{"compound": "Ag2AuAsTe4", "space_group": "P2/m", "method": "r²SCAN+rVV10", "4d-projected local density of states at the Fermi level per eV per silver atom": 0.063, "5d-projected local density of states at the Fermi level per eV per gold atom": 0.12, "4s-projected local density of states at the Fermi level per eV per arsenic atom": 0.056, "4p-projected local density of states at the Fermi level per eV per arsenic atom": 0.12, "5s-projected local density of states at the Fermi level per eV per tellurium atom": 0.011, "5p-projected local density of states at the Fermi level per eV per tellurium atom": 0.32}
{"compound": "Ca2InGa3Al4", "space_group": "P-4m2", "method": "DFT (r2SCAN)", "3d-projected local density of states at the Fermi level per eV per calcium atom": 0.19, "5s-projected local density of states at the Fermi level per eV per indium atom": 0.062, "5p-projected local density of states at the Fermi level per eV per indium atom": 0.17, "4s-projected local density of states at the Fermi level per eV per gallium atom": 0.066, "4p-projected local density of states at the Fermi level per eV per gallium atom": 0.21, "3p-projected local density of states at the Fermi level per eV per aluminum atom": 0.17}